{"compound": "amorphous In38Ga33Zn29 oxide", "method": "r2SCAN+rVV10", "remark": "a learned potential made the glass; this method failed its lab check; its conductivities tend to be low", "kAF (T = 600 K) [W/(m K)]": 0.899}